Simulation summary

cubic In4SbAs3 (space group P-43m, No. 215) by PBEsol => cell volume (8 atoms) 238.0 Å³
CaNb2C3 (space group C2/m) by r2SCAN => unit cell volume 297.8 Å³, number of atoms in the cell 24, volume per atom 12.41 Å³
orthorhombic MoSi2O5(AsO4) (space group Ccc2, No. 37) by HSE06 => unit-cell volume (104 atoms) 1430 Å³
monoclinic InGa2ScO6 (space group Cm, No. 8) by PBE => cell volume V (Z = 2) 246.5 Å³, volume per atom 12.33 Å³